Simulation summary

Q: What does r²SCAN give for the hexagonal close-packed Ti(0001) surface (Ti-terminated, with Ti beneath)?
A: The directionally averaged tensile surface stress is 0.5 N/m.

Task: estimate the r²SCAN result for Sc2Ge5 (space group Pmmn).
Answer: E<sub>f</sub> -0.47 eV/atom

Q: What does r2SCAN+rVV10 give for Ca<sub>2</sub>Al<sub>2</sub>O<sub>5</sub> (010) [Ima2] on a TiO<sub>2</sub> (101) [P4<sub>2</sub>/mnm] substrate?
A: The work of separation (WoS) is 1.82 J m⁻², the closest atomic contact across the interface is 1.80 Å and the dipole-induced potential shift at the interface is -0.791 eV.

Q: What does r²SCAN give for YCo<sub>2</sub>Ga<sub>2</sub>B (space group P4/mmm)?
A: The number of electrons in occupied 4p states per Ga atom is 2.3, the DOS-weighted average of E − E<sub>F</sub> over occupied Ga 4p states is -3.29 eV, the number of electrons in occupied 2p states per B atom is 2.5 and the DOS-weighted average of E − E<sub>F</sub> over occupied B 2p states is -3.78 eV.

Q: What does r2SCAN+rVV10 with HSE06 band edges give for YPd<sub>3</sub> (110) [Pm-3m]/CaMg<sub>2</sub>N<sub>2</sub> (10-11) [P-3m1] (remark: this method failed a lab check: a barrier's change between two metals on one substrate)?
A: The φ<sub>Bn</sub> is 1.98 eV and the φ<sub>Bp</sub> is 1.33 eV.

Task: estimate the r2SCAN+U shifted to the HSE06 gap result for Na<sub>2</sub>VO(P<sub>2</sub>O<sub>7</sub>) (space group P2<sub>1</sub>/c).
Answer: direct optical absorption onset E<sub>onset</sub> at 1 μm⁻¹ 5.48 eV, calculated absorption onset energy minus bandgap 1.43 eV, direct optical absorption onset E<sub>onset</sub> at 10 μm⁻¹ 5.72 eV, absorption coefficient at 589 nm from direct transitions 0.00 per μm and ideal solar cell efficiency for a 0.5 μm thick absorber with direct absorption only 0.0 %

Q: What does r2SCAN+rVV10 give for Bi<sub>2</sub>SiO<sub>5</sub> (100) [Cmc2<sub>1</sub>] on a BiO<sub>2</sub> (100) [C2/c] substrate?
A: The closest atomic contact across the interface is 2.21 Å.

Q: What does PET-OMAD-S (machine-learned potential) give for Pb<sub>4</sub>SnS<sub>3</sub>Se<sub>2</sub> (space group I4/mmm) (pressure: 1 GPa)?
A: The atomic volume is 26.0 Å³ per atom.

Q: What does r²SCAN give for NiSe<sub>4</sub> (space group P2<sub>1</sub>/c)?
A: The Curie transition temperature is 111 K, the T<sub>ord</sub> (mean field) is 163 K, the paramagnetic Curie temperature θ<sub>p</sub> is 163 K and the spin wave (SW) bandwidth W<sub>SW</sub> is 337 meV.

Task: estimate the r²SCAN result for Ag<sub>2</sub>NiTi<sub>2</sub>S<sub>6</sub> (space group P-31m).
Answer: maximum spin moment within an atomic sphere 1.33 μ_B

Task: estimate the r2SCAN+U result for LiMn(CO<sub>3</sub>)<sub>2</sub> (space group P-1).
Answer: phonon free energy F<sub>ph</sub>(50 K) 107 meV per atom, phonon free energy F<sub>ph</sub>(100 K) 106 meV per atom, phonon free energy F<sub>ph</sub>(200 K) 100 meV per atom, phonon free energy F<sub>ph</sub>(298 K) 89 meV per atom, phonon free energy F<sub>ph</sub>(600 K) 23 meV per atom and phonon free energy F<sub>ph</sub>(1000 K) -113 meV per atom

Task: estimate the SevenNet-l3i5 (machine-learned potential) result for La<sub>2</sub>YLi<sub>3</sub>O<sub>6</sub> (space group C2/m).
Answer: arithmetic mean of the Voigt and Reuss shear moduli 23.82 GPa, polycrystalline Young's modulus (Hill) 65.50 GPa, Poisson's ratio (Hill) 0.375, longitudinal wave speed c<sub>L</sub> in a polycrystal 5.537 km/s, v<sub>t</sub> (polycrystal) 2.476 km/s and Debye temperature from elastic constants 322.0 K

Q: What does r²SCAN give for BaZn<sub>2</sub>GaP (space group I4mm)?
A: The volume-specific absorption cross-section σ<sub>abs</sub>/V of a small sphere in H₂O (400–700 nm) is 12 μm²/μm³ and the volume-specific absorption cross-section σ<sub>abs</sub>/V of a small sphere in H₂O (700–1350 nm) is 5.3 μm²/μm³.

Q: What does PBEsol give for La<sub>2</sub>Pt<sub>2</sub>Zn (space group Immm)?
A: The lowest optical phonon frequency at Γ (imaginary shown as negative) is 78.30 cm⁻¹.

Q: What does HSE06 give for Zn<sub>2</sub>GeSe<sub>4</sub> (space group I-42m)?
A: The calculated smallest direct band-gap energy E<sub>g</sub>,dir is 2.53 eV.

Q: What does r²SCAN give for BaAu<sub>2</sub>Al<sub>3</sub> (space group Cmcm)?
A: The number of electrons in occupied 5p states per Ba atom is 5.9, the DOS-weighted average of E − E<sub>F</sub> over occupied Ba 5p states is -14.06 eV, the number of electrons in occupied 5d states per Au atom is 9.6, the DOS-weighted average of E − E<sub>F</sub> over occupied Au 5d states is -5.89 eV, the number of electrons in occupied 3p states per Al atom is 2.6 and the DOS-weighted average of E − E<sub>F</sub> over occupied Al 3p states is -3.47 eV.